First-principles data

crystal & space group & case & method & remark & highest optical phonon frequency at Γ [cm-1] \\
\hline
Cs2Ta2TeSSe4 & P1, #1 & - & r²SCAN & without LO-TO splitting & 383 \\
Al4NAs2P & P3m1, #156 & - & HSE06 & without LO-TO splitting & 722 \\
FeNi9Li2 & P4/mmm & - & PET-OMat-S (machine-learned potential) & without LO-TO splitting & 475 \\
PdAuAgIn & I-4m2, #119 & -1.2% (100) biaxial strain & HSE06 & without LO-TO splitting & 163 \\